Task: estimate the r2SCAN+rVV10 result for LiMnScSe3 in P6322.
Answer: maximum altermagnetic spin splitting 0.47 eV, average altermagnetic (AM) splitting of opposite-spin bands 0.102 eV and altermagnetic (AM) stabilisation energy ΔE = min(E_non-AM) − min(EAM) 19.1 meV per magnetic atom

Q: What does r2SCAN+rVV10 give for tetragonal spinel cadmium manganite?
A: The maximum altermagnetic spin splitting is 0.36 eV and the average altermagnetic (AM) splitting of opposite-spin bands is 0.068 eV.

Q: What does r2SCAN+U give for MnSeO3 in Pnma?
A: The maximum altermagnetic spin splitting is 0.10 eV, the average altermagnetic (AM) splitting of opposite-spin bands is 0.011 eV and the altermagnetic (AM) stabilisation energy ΔE = min(E_non-AM) − min(EAM) is 2.6 meV per magnetic atom.

Task: estimate the r2SCAN meta-GGA result for Ag2 Cs1 F5 in C2/c, #15.
Answer: maximum altermagnetic spin splitting 0.24 eV, average altermagnetic (AM) splitting of opposite-spin bands 0.038 eV and altermagnetic (AM) stabilisation energy ΔE = min(E_non-AM) − min(EAM) 11.0 meV per magnetic atom

Task: estimate the r2SCAN+rVV10 result for Ag1 F3 Mn1 in Pnma, #62.
Answer: maximum altermagnetic spin splitting 0.02 eV, average altermagnetic (AM) splitting of opposite-spin bands 0.003 eV and altermagnetic (AM) stabilisation energy ΔE = min(E_non-AM) − min(EAM) 13.4 meV per magnetic atom

Q: What does r2SCAN+rVV10 give for Fe3VS4 in Cc?
A: The maximum altermagnetic spin splitting is 0.17 eV, the average altermagnetic (AM) splitting of opposite-spin bands is 0.032 eV and the altermagnetic (AM) stabilisation energy ΔE = min(E_non-AM) − min(EAM) is 65.1 meV per magnetic atom.

Task: estimate the r2SCAN meta-GGA result for Ag1 Cu1 F6 K2 in P21/c, #14.
Answer: maximum altermagnetic spin splitting 0.01 eV, average altermagnetic (AM) splitting of opposite-spin bands 0.002 eV and altermagnetic (AM) stabilisation energy ΔE = min(E_non-AM) − min(EAM) 0.0 meV per magnetic atom

Task: estimate the r2SCAN+U result for Cr1 Ni2 O5 in I41/amd, #141.
Answer: maximum altermagnetic spin splitting 0.30 eV, average altermagnetic (AM) splitting of opposite-spin bands 0.067 eV and altermagnetic (AM) stabilisation energy ΔE = min(E_non-AM) − min(EAM) 32.3 meV per magnetic atom

Task: estimate the r2SCAN meta-GGA result for Ba3 Cu3 La1 Ni1 O8 in C2/c, #15.
Answer: maximum altermagnetic spin splitting 0.29 eV and average altermagnetic (AM) splitting of opposite-spin bands 0.030 eV

Q: What does r2SCAN+U give for O4 Ru1 Ti1 in Pbcn, #60?
A: The maximum altermagnetic spin splitting is 0.40 eV, the average altermagnetic (AM) splitting of opposite-spin bands is 0.064 eV and the altermagnetic (AM) stabilisation energy ΔE = min(E_non-AM) − min(EAM) is 3.2 meV per magnetic atom.

Q: What does r2SCAN meta-GGA give for Ba1 H6 Mn1 Ru1 in Fdd2, #43?
A: The maximum altermagnetic spin splitting is 0.29 eV, the average altermagnetic (AM) splitting of opposite-spin bands is 0.064 eV and the altermagnetic (AM) stabilisation energy ΔE = min(E_non-AM) − min(EAM) is 1.1 meV per magnetic atom.

Task: estimate the r2SCAN+U result for FeVO4 in Cc.
Answer: maximum altermagnetic spin splitting 0.58 eV, average altermagnetic (AM) splitting of opposite-spin bands 0.087 eV and altermagnetic (AM) stabilisation energy ΔE = min(E_non-AM) − min(EAM) 7.6 meV per magnetic atom

Task: estimate the r2SCAN+rVV10 result for As4 K4 Mn2 Si1 in I-42m, #121.
Answer: maximum altermagnetic spin splitting 0.60 eV and altermagnetic (AM) stabilisation energy ΔE = min(E_non-AM) − min(EAM) 0.5 meV per magnetic atom

Q: What does r2SCAN meta-GGA give for FeAlO2(OH)2 in Fdd2?
A: The maximum altermagnetic spin splitting is 0.40 eV, the average altermagnetic (AM) splitting of opposite-spin bands is 0.099 eV and the altermagnetic (AM) stabilisation energy ΔE = min(E_non-AM) − min(EAM) is 79.8 meV per magnetic atom.

Task: estimate the r2SCAN meta-GGA result for Cl1 Fe1 H2 O2 in P-421m, #113.
Answer: maximum altermagnetic spin splitting 0.27 eV, average altermagnetic (AM) splitting of opposite-spin bands 0.036 eV and altermagnetic (AM) stabilisation energy ΔE = min(E_non-AM) − min(EAM) 2.2 meV per magnetic atom

Q: What does r2SCAN+U give for TlSr2MnO5 in Ima2?
A: The maximum altermagnetic spin splitting is 0.22 eV, the average altermagnetic (AM) splitting of opposite-spin bands is 0.021 eV and the altermagnetic (AM) stabilisation energy ΔE = min(E_non-AM) − min(EAM) is 15.6 meV per magnetic atom.